Computed values

Within DFT (r2SCAN), PdZrHf$_{4}$ (No. 123) is found to have an interband ε2 (0.5 eV) of 81, an interband ε2 (0.75 eV) of 52, an interband ε2 (1 eV) of 50, an interband ε2 (1.25 eV) of 34, an interband ε2 (1.5 eV) of 28 and an interband ε2 (2 eV) of 20.